compound	symmetry	case	method	result
Rh₂Pt₃	I4/mmm, tetragonal	-	PBEsol+DMFT	coefficient of the T-linear term in the electronic heat capacity 24.550 mJ/(mol K²)
Na₃Mg₆GaP₆O₂₄	R3̄c, rhombohedral	element: Mg	a learned potential, harmonic, on a structure that the potential relaxed and DFT didn't	MLIP ratio of the top to the bottom of the first phonon gap (1 if gapless) 1.02; MLIP zero-point energy E_ZPE 90.8 meV atom⁻¹; harmonic lattice entropy at 298 K from ML force field phonons 592 J/(mol K); Mg-projected average phonon frequency ⟨ω⟩ (ML potential) 288 cm^-1; rms displacement of Mg along one axis at 298 K from a machine-learned potential 0.100 angstrom
Sr₅Pt₂Sn	I4/mcm, tetragonal	-	r2SCAN	convex hull distance ΔE_hull 0.0 meV atom⁻¹; energy of cohesion 3.74 eV atom⁻¹; electronic DOS g(E_F) 0.53 per eV per atom; bare electronic specific heat coefficient γ 10.00 mJ/(mol K²); crystallographic density D_x 6.02 g cm⁻³; formation energy with SOC -0.763 eV atom⁻¹
TiRuIrGa	F4̄3m, cubic	-	PBEsol	softest optical mode frequency at q = 0 (negative if unstable) 196.3 cm^-1; average linear CTE at room temperature 7.054 ×10⁻⁶ K⁻¹; thermodynamic Grüneisen parameter γ_th at room temperature 1.914; heat capacity C_p at room temperature 93.56 J/(mol K); entropy (298.15 K) 116.16 J/(mol K)
Ag₈Sn₃	C2/m, monoclinic	-	r2SCAN	convex hull distance ΔE_hull 54 meV atom⁻¹; energy of cohesion 2.92 eV atom⁻¹; electronic DOS g(E_F) 0.32 per eV per atom; bare electronic specific heat coefficient γ 8.1 mJ/(mol K²); crystallographic density D_x 9.62 g cm⁻³; formation energy with SOC 0.056 eV atom⁻¹
Au5Cd8	I-43m	-	r2SCAN	convex hull distance ΔE_hull 48 meV atom⁻¹; energy of cohesion 2.14 eV atom⁻¹; electronic DOS g(E_F) 0.14 per eV per atom; bare electronic specific heat coefficient γ 4.3 mJ/(mol K²); crystallographic density D_x 12.51 g cm⁻³; formation energy with SOC -0.166 eV atom⁻¹
Hf₂ZrNbN₄	P4mm, tetragonal	-	PBEsol+DMFT	coefficient of the T-linear term in the electronic heat capacity 6.472 mJ/(mol K²)
SiPN₃	Cc, monoclinic	-	first-order quasi-harmonic phonons in HSE06 (with r²SCAN's k-mesh correction)	HSE06 Grüneisen parameter γ at room temperature 0.28; isochoric temperature derivative of pressure at room temperature from the HSE06 hybrid functional 0.54 MPa/K; HSE06 bulk modulus (Reuss average) at room temperature 152.1 GPa; isobaric molar heat capacity at room temperature using the HSE06 hybrid functional 65.5 J/(mol K); quasi-harmonic atomic volume at room temperature (HSE06) 11.30 Å³ per atom; absolute ratio of negative- to positive-Grüneisen mode contributions to thermal expansion at room temperature (HSE06) 28 %
Ti4NiRh3	P4/mmm	-	r2SCAN	convex hull distance ΔE_hull 43 meV atom⁻¹; energy of cohesion 5.64 eV atom⁻¹; electronic DOS g(E_F) 1.17 per eV per atom; bare electronic specific heat coefficient γ 22.00 mJ/(mol K²); crystallographic density D_x 8.07 g cm⁻³
LaIr₂Si₂N	I4/mmm, tetragonal	-	r2SCAN	convex hull distance ΔE_hull 0.0 meV atom⁻¹; energy of cohesion 6.64 eV atom⁻¹; electronic DOS g(E_F) 0.32 per eV per atom; bare electronic specific heat coefficient γ 4.50 mJ/(mol K²); crystallographic density D_x 10.26 g cm⁻³; formation energy with SOC -1.242 eV atom⁻¹
Sc₃HfZr₂Ni₆	C2/m, monoclinic	-	PBEsol+DMFT	coefficient of the T-linear term in the electronic heat capacity 28.14 mJ/(mol K²)
EuRuRhGe₂	I4̄m2, tetragonal	-	r2SCAN	convex hull distance ΔE_hull 0.0 meV atom⁻¹; energy of cohesion 5.11 eV atom⁻¹; electronic DOS g(E_F) 0.61 per eV per atom; bare electronic specific heat coefficient γ 7.15 mJ/(mol K²); crystallographic density D_x 9.04 g cm⁻³